| Formula | Space group | Method | Result |
|---|---|---|---|
| KTmZrSe₄ | Pnma | r²SCAN+rVV10 | ρ 5.52 g/cm3; energy above the lowest-energy combination of other phases 23 meV per atom |
| Ca5Sb2Te2 | Cmce | r²SCAN+rVV10 | ρ 4.15 g/cm3; energy above the lowest-energy combination of other phases 33 meV per atom; crystal binding energy relative to isolated atoms 3.92 eV atom⁻¹ |